HSE06+D3(BJ) predicts that Hf3VSe8 in R-3m (remark: doubtful) has a total spin moment of 1.44 μB/formula unit.